DFT results

Within r2SCAN meta-GGA, monoclinic Na₅BiF₈ [C2/m, #12] is found to have a total (electronic + ionic) dielectric constant of 6.3.
Within r2SCAN meta-GGA, SbNO [Cc] is found to have a total (electronic + ionic) dielectric constant of 7.3.
Within r²SCAN and r²SCAN+rVV10, monoclinic SbSe₂ [C2/m, #12] is found to have a total (electronic + ionic) dielectric constant of 96.4.
Within r2SCAN meta-GGA, rhombohedral Sc₂PbTiO₆ [R3, #146] ((0001) in-plane biaxial strain of +1.2%) is found to have a total (electronic + ionic) dielectric constant of 32.6.
Within r2SCAN meta-GGA, tetragonal Y₂VO₄(AsO₄) [I4̄m2, #119] is found to have a total (electronic + ionic) dielectric constant of 10.2.
Within r²SCAN+D4, monoclinic ordered MgSiP₁.₅As₀.₅ [C2, #5] is found to have a total (electronic + ionic) dielectric constant of 10.2.
Within r2SCAN meta-GGA, monoclinic ordered K₀.₅Rb₀.₅TlO [Cm, #8] ((010) in-plane biaxial strain of -1.6%) is found to have a total (electronic + ionic) dielectric constant of 9.5.
Within r2SCAN meta-GGA, triclinic KAlAs₂O₇ [P1̄, #2] is found to have a total (electronic + ionic) dielectric constant of 9.9.
Cs2NaTaSe4 [I-42m] was studied in DFT (PBEsol), where its total (electronic + ionic) dielectric constant equals 8.2.
Within r2SCAN meta-GGA, monoclinic Sr₂ScSbO₆ [C2/m, #12] is found to have a total (electronic + ionic) dielectric constant of 19.8. When Sr2ScSbO6 (tetragonal) is measured, the static permittivity is 12.5 (at 1 MHz).
monoclinic LaBiO₄ [C2/c, #15] was studied in DFT (PBEsol) (remark: doubtful), where its total (electronic + ionic) dielectric constant equals 18.0.
Within DFT (PBEsol), monoclinic CaMgSn₂O₆ [C2/m, #12] (2:2 superlattice) is found to have a total (electronic + ionic) dielectric constant of 28.5.
Within r²SCAN+D4, chalcopyrite LiInSe₂ is found to have a total (electronic + ionic) dielectric constant of 8.2. Experimentally, LiInSe2 (orthorhombic, Pna21) has a static permittivity of 8.5.
orthorhombic IrPSe [Pca2₁, #29] was studied in r2SCAN meta-GGA, where its total (electronic + ionic) dielectric constant equals 17.3.
low-cristobalite AlPO4 [C2221] was studied in r2SCAN meta-GGA, where its total (electronic + ionic) dielectric constant equals 3.8. When AlPO4 (phase not stated) is measured, the static permittivity is 3 (microwave dielectric ceramic).
Within r2SCAN meta-GGA, CaAs2O6 [P-31m] is found to have a total (electronic + ionic) dielectric constant of 9.7.
monoclinic CsSnH₂Br [Cm, #8] was studied in SOGGA, where its total (electronic + ionic) dielectric constant equals 15.8.
Within r²SCAN+D3(BJ)-ATM, rhombohedral Ba₂LaTaO₆ [R3̄, #148] ((0001) in-plane biaxial strain of -1%) is found to have a total (electronic + ionic) dielectric constant of 46.6. In the lab, unstrained Ba(La0.5Ta0.5)O3 (alloy) shows a static permittivity of 37 (ceramic, microwave frequency).
Within r2SCAN meta-GGA, Ca3B2S6 [C2/c] is found to have a total (electronic + ionic) dielectric constant of 11.3.
IrPTe [Pca21] was studied in DFT (PBEsol), where its total (electronic + ionic) dielectric constant equals 23.8.
Within DFT (PBEsol), rhombohedral SrCaNBr [R3m, #160] is found to have a total (electronic + ionic) dielectric constant of 14.4.
CuCNS [P63mc] (+1.8% shear strain between [0001] and [1-100]) was studied in DFT (PBEsol), where its total (electronic + ionic) dielectric constant equals 5.7.
Within r2SCAN meta-GGA, rhombohedral MgZn₂WO₆ [R3, #146] is found to have a total (electronic + ionic) dielectric constant of 23.1.
tetragonal BaMnAsF [P4/nmm, #129] was studied in PBEsol+U, where its total (electronic + ionic) dielectric constant equals 14.1.